DFT results

| crystal | space group | functional | result |
|---|---|---|---|
| safflorite (CoAs2) | Pnnm | GGA-PBE | cell volume 94.06 Å³; number of atoms in the cell 6 |
| ScRhNiZn | F-43m | PET-OMat-S (machine-learned potential) | cell volume 232.1 Å³; number of formula units Z 4 |
| In4BN2As3 | Cm | SevenNet-0 (machine-learned potential) | cell volume 417.7 Å³; number of formula units Z 2 |
| Sc5In | Cmmm | r²SCAN | cell volume 286.2 Å³; number of atoms in the cell 12 |
| NiCrSbO6 | P42nm | r²SCAN | cell volume 181.8 Å³; number of formula units Z 2 |
| LuScTe2 | R-3m | SevenNet-0 (machine-learned potential) | cell volume (hexagonal axes) 319.8 Å³; number of formula units Z 3 |
| Sr3Mg2O5 | Immm | r²SCAN | cell volume (Z = 2) 292.2 Å³ |
| MgZn4O5 | R3m | GGA-PBE | cell volume (hexagonal axes) 370.5 Å³; number of formula units Z 3; volume per atom 12.35 Å³ |
| BaB5C | P4mm | r²SCAN | cell volume 72.45 Å³; number of atoms in the cell 7 |
| Cu4Mn13Al11Te32 | P-4 | r²SCAN | cell volume (60 atoms) 1835 Å³ |
| LiCdSb | F-43m | r²SCAN | cell volume (12 atoms) 298.6 Å³ |
| Sc4GaS3 | C2/m | r²SCAN | cell volume 296.6 Å³; number of formula units Z 2; volume per atom 18.54 Å³ |